Simulation summary

Compound & Space group & Method & Result \\
\hline
Ba3SrCa2O6 & P-62m & SevenNet-0 (machine-learned potential) & unit-cell volume (Z = 1) 221.5 Å³ \\
Ti3C & R-3m & DFT-PBEsol & unit cell volume (hexagonal axes) 333.8 Å³; number of formula units Z 6 \\
Sn3Se2Te & P-3m1 & r2SCAN+rVV10 & cell volume V (6 atoms) 170.6 Å³ \\
Rb2MgICl3 & Immm & DFT-PBEsol & volume of the unit cell 464.2 Å³; number of atoms in the cell 14 \\